Crystal; Symmetry; Case; Theory; Lowest optical-branch frequency at the BZ center (negative for an imaginary mode) [cm-1]
monoclinic PtHfSSe3; Pm, No. 6; -; rVV10; 62.03
V6Mo3ZnW2; Immm; -; MACE-MPA-0 (machine-learned potential); 124.0
monoclinic HgAg2Cl2Br2; C2, No. 5; +2.25% shear strain between [001] and [010]; PBEsol; 20.58
tetragonal VGaO4; I-4, No. 82; -; HSE06; 59.63
tetragonal SnMgBa4; P4/mmm, No. 123; -; PBEsol; 27.37
tetragonal Au4SrAs4; I4/m, No. 87; -; PBEsol; 41.24
tetragonal InPd6Ta; P4/mmm, No. 123; -; PET-OMat-S (machine-learned potential); 91.03
AuZn5; P-62m; at 7.5 GPa; PET-OMAD-S (machine-learned potential); 93.92